DFT results

Compound & Space group & System & Theory & Remark & Result & measured \\
\hline
tetragonal P₂Si₆Zn & I4₁/amd & - & HSE06 & - & calculated bandgap energy 0.7 eV & - \\
triclinic BaO₁₂Sc₂Te₄ & P1̄ & uniaxially strained by -3.6% along [100] & mBEEF & - & median optical transition energy E_med 7.761 eV & - \\
Mn3FeNb8O24 & P2 & - & r²SCAN+U & - & energy above the hull (EAH) 1 meV/atom; ρ 5.30 g/cm3 & - \\
orthorhombic iron oxyfluoride (FeOF) & Pnma & - & r²SCAN+U & - & rigidity modulus 38.6 GPa; Young modulus 103 GPa; transverse contraction ratio 0.33; ρ 4.18 g/cm3; bulk modulus −V(∂P/∂V) 99.5 GPa; elastic anisotropy index Aᵁ 1.5 & FeOF (rutile, P42/mnm): density = 4.58 g/cm³ (X-ray density, X-ray cell) \\
tetragonal NbPdPtRh & I4̄m2 & - & r2SCAN & - & interband ε_2 averaged over 800–2500 nm 35 & - \\
vacancy-ordered double perovskite rubidium hexabromopalladate(331) & Fm3̄m & 2 Br (out of RbBr₃) termination above RbBr (out of RbBr₃) and Pd, from the bulk band edges & HSE06 & - & surface electron affinity (EA) 5.9 eV & - \\
Ba7SnBi2O2 & I4/mmm & - & r²SCAN+rVV10 & - & C11 74.9 GPa; C12 22.5 GPa; C13 21.7 GPa; C33 63.6 GPa; C44 20.7 GPa; C66 27.1 GPa & - \\
rhombohedral As₃Ba₈Cl₄P & R3̄m & - & r²SCAN+rVV10 shifted to the HSE06 gap & - & calculated excess of the optical onset over the energy gap 0.02 eV; direct absorption onset at α = 10 μm⁻¹ 2.45 eV; linear absorption coefficient (direct transitions, 589 nm) 7.9 per μm; η_max of an ideal 0.5 μm thick solar cell (direct transitions only) 27.7 % & - \\
C-type scandium oxide & - & V_O–V_O pair & HSE06 & - & ε(4+/3+) − E_v 3.00 eV; E_c − ε(4+/3+) 2.69 eV; ε(3+/2+) − E_v 3.16 eV; E_c − ε(3+/2+) 2.53 eV; ε(2+/+) − E_v 3.77 eV; E_c − ε(2+/+) 1.93 eV & - \\
B2 YZn & Pm-3m & at 2 GPa & r2SCAN & - & calculated bandgap energy 0.0 eV & YZn (Pm-3m) at ambient pressure: band gap = 0 eV (a metal, no gap) \\
cubic La₄Pd₁₂Zn & Im3̄m & - & r2SCAN & - & ε_2 at 0.5 eV excluding the intraband (Drude) term 20; ε_2 at 0.75 eV excluding the intraband (Drude) term 11; ε_2 at 1 eV excluding the intraband (Drude) term 14; ε_2 at 1.25 eV excluding the intraband (Drude) term 16; ε_2 at 1.5 eV excluding the intraband (Drude) term 22; ε_2 at 2 eV excluding the intraband (Drude) term 18 & - \\
ZrTi2NiIr2Al3 & Amm2 & - & r2SCAN & - & incompressibility 176 GPa & - \\
orthorhombic AlBiGaP & Pmm2 & - & r2SCAN & doubtful: the gap is so narrow that the bands may be crossed or inverted & calculated bandgap energy 0.1 eV & - \\
hexagonal CuGePa & P6̄m2 & - & r2SCAN & - & Pa 6d contribution to N(E_F) in states per eV per Pa atom 0.27; Pa 5f contribution to N(E_F) in states per eV per Pa atom 0.73; Cu 3d contribution to N(E_F) in states per eV per Cu atom 0.062; Ge 4s contribution to N(E_F) in states per eV per Ge atom 0.006; Ge 4p contribution to N(E_F) in states per eV per Ge atom 0.019 & - \\
tetragonal Li₈N₂Te & I4₁md & N_Te & r²SCAN with HSE06 band edges & - & zero-phonon energy for electron capture at a centre of charge 0 2.60 eV; relaxation energy for electron capture in charge state 0 1.03 eV; peak photon energy emitted if electron capture by the 0 charge state is radiative 1.57 eV; emission linewidth at 300 K for electron capture by the 0 charge state 0.59 eV & - \\
orthorhombic CoFe₂Pt₃ & Pmm2 & - & PET-OMat-S (machine-learned potential) & without LO-TO splitting & highest optical phonon frequency at Γ 251 cm^-1 & - \\
Y3Mg4Pd4 & Immm & - & r2SCAN & metallic, and in good metals electrons carry most of the heat & Pugh's ductility index (B/G) 3.86; longitudinal elastic wave velocity (v_l) 4.23 km s⁻¹; shear-wave speed c_s 1.85 km s⁻¹; Debye sound velocity v_D 2.09 km s⁻¹; θ_Debye 226 K; minimum lattice contribution to the thermal conductivity 0.58 W m⁻¹ K⁻¹ & - \\
Cr3Se3S & Cm & - & r2SCAN & - & sulfur electric field gradient (V_zz) 2.32 ×10²¹ V/m²; sulfur electric field gradient (EFG) asymmetry parameter 0.26; S quadrupolar coupling magnitude 3.89 MHz; highest-frequency S NQR line 1.96 MHz & - \\
monoclinic CGa₅ & C2/m & - & r2SCAN & - & magnetic moment 0.0 μB per atom & - \\
tetragonal BiCuHf & I4/mmm & - & r²SCAN+rVV10 & - & exfoliation energy (E_exf) 19.0 meV Å⁻²; E_exf per atom 32 meV/atom; E_exf (lower-energy stacking) 25.5 meV Å⁻²; single-layer electronic density of states at the Fermi energy 0.40 per eV per atom; work function of the layer 4.07 eV & - \\
tetragonal lead fluorobromide (PbBrF) & P4/nmm & - & HSE06+D3, on the crystal relaxed again in that & relaxed again to a c axis 7% shorter than its ground state's & C33 53.9 GPa; C44 23.4 GPa; C66 33.9 GPa & - \\
orthorhombic Br₆SrTh & Pmma & - & r²SCAN+rVV10 & - & minimum Th–Br interatomic distance 3.00 Å; minimum Sr–Br interatomic distance 3.13 Å & - \\
hexagonal HfOs₂ & P6₃/mmc & - & r2SCAN & - & ε_2 at 3 eV excluding the intraband (Drude) term 18; ε_2 at 5 eV excluding the intraband (Drude) term 12 & - \\
PrSi2P6 & Cmc21 & - & r2SCAN & 4f levels left out & energy above the hull (EAH) 0.0 meV/atom; ρ 3.41 g/cm3 & - \\
La2Mg3Zn3 & R3m & - & r2SCAN & - & minimum Mg–Zn interatomic distance 2.98 Å; minimum La–Zn interatomic distance 3.01 Å; NN Mg–Mg separation 3.11 Å & - \\
K6U5V2O23 & P21/c & - & r2SCAN & - & formation energy per atom -3.0 eV/atom & - \\
cubic MnPtTi₂ & Fm3̄m & - & r2SCAN & - & unscreened free-carrier plasma energy ħω_p 5.03 eV; lowest plasmon energy ħω_pl 12.78 eV; plasmonic quality factor −ε_1/ε_2 at 633 nm 0.32; solar absorptance α_s (opaque) 37 %; visible transmittance T_vis at a film thickness of 10 nm 28 %; interband ε_2 averaged over 800–2500 nm 43 & - \\
β-Zr & Im-3m & - & r2SCAN & - & wavelength of the dip in reflectivity 500 nm; reflectivity at the bottom of the spectral dip 40 % & - \\
monoclinic GeNb₃Si₃W & Pm & - & PBEsol & - & volume per atom 16 Å³/atom & - \\
monoclinic ordered CuGaSe₁.₅S₀.₅ & C2 & evaluated at temperature T = 600 K & r2SCAN & - & lattice thermal conductivity 3.2 W m⁻¹ K⁻¹; isotopically pure κ_ph 3.2 W m⁻¹ K⁻¹; κ_ph with boundary scattering for 100 nm grains 1.8 W m⁻¹ K⁻¹; lattice component of thermal diffusivity 1.6 mm²/s; volumetric heat capacity at constant volume 1.94 MJ/(m³ K); specific-heat-weighted anharmonic phonon linewidth in percent of frequency 5.6 & - \\
RbNaMgP2O7 & Cmc21 & - & r2SCAN & - & rubidium electric field gradient (V_zz) 6.23 ×10²¹ V/m²; rubidium electric field gradient (EFG) asymmetry parameter 0.65; Rb quadrupolar coupling magnitude 20.1 MHz; highest-frequency Rb NQR line 10.7 MHz; sodium electric field gradient (V_zz) -0.89 ×10²¹ V/m²; sodium electric field gradient (EFG) asymmetry parameter 0.55 & - \\
tetragonal AlCuGeS₄ & I4̄ & evaluated at temperature T = 600 K & r2SCAN & - & median mean free path Λ of thermal energy carriers 62 nm; thermal-conductivity-weighted median phonon group velocity 2.9 km s⁻¹; median τ_ph (heat carriers) 19 ps & - \\